First-principles data

Calculations on Cs3In3(PO4)4 (C2/c) with r2SCAN yield a single-crystal elastic constant C46 of 2.6 GPa.
With r2SCAN+rVV10, we obtain for Ba2IrAuN (P4/mmm) a single-crystal elastic constant C11 of 112 GPa, a single-crystal elastic constant C12 of 29.8 GPa, a single-crystal elastic constant C13 of 32.4 GPa, a single-crystal elastic constant C33 of 330 GPa, a single-crystal elastic constant C44 of 19.7 GPa and a single-crystal elastic constant C66 of 18.8 GPa.
Calculations on Sc6SbSe3 (#11) with r2SCAN yield a single-crystal elastic constant C44 of 50.1 GPa, a single-crystal elastic constant C55 of 19.2 GPa, a single-crystal elastic constant C66 of 46.3 GPa, a single-crystal elastic constant C15 of -7.3 GPa, a single-crystal elastic constant C25 of -1.4 GPa and a single-crystal elastic constant C35 of -13.1 GPa.
Calculations on Mg17Ga12 (I-43m) with r2SCAN yield a single-crystal elastic constant C11 of 88.9 GPa, a single-crystal elastic constant C12 of 32.5 GPa and a single-crystal elastic constant C44 of 17.0 GPa.
With r2SCAN, we obtain for intermetallic La4NiPt2 (#12) a single-crystal elastic constant C11 of 70.0 GPa, a single-crystal elastic constant C12 of 44.3 GPa, a single-crystal elastic constant C13 of 30.2 GPa, a single-crystal elastic constant C22 of 79.1 GPa, a single-crystal elastic constant C23 of 36.4 GPa and a single-crystal elastic constant C33 of 74.0 GPa.
With r2SCAN, we obtain for Ca6Mg2O (Fm-3m) a single-crystal elastic constant C11 of 35.3 GPa, a single-crystal elastic constant C12 of 26.9 GPa and a single-crystal elastic constant C44 of 27.7 GPa.
Calculations on Pd2PtAs (palladium platinum arsenide) (#63) with r2SCAN yield a single-crystal elastic constant C11 of 217 GPa, a single-crystal elastic constant C12 of 200 GPa, a single-crystal elastic constant C13 of 129 GPa, a single-crystal elastic constant C22 of 232 GPa, a single-crystal elastic constant C23 of 154 GPa and a single-crystal elastic constant C33 of 205 GPa.
With r2SCAN+rVV10, we obtain for LiB2N2H11 (P21/c) a single-crystal elastic constant C11 of 33.4 GPa, a single-crystal elastic constant C12 of 9.1 GPa, a single-crystal elastic constant C13 of 10.9 GPa, a single-crystal elastic constant C22 of 25.8 GPa, a single-crystal elastic constant C23 of 3.5 GPa and a single-crystal elastic constant C33 of 36.8 GPa.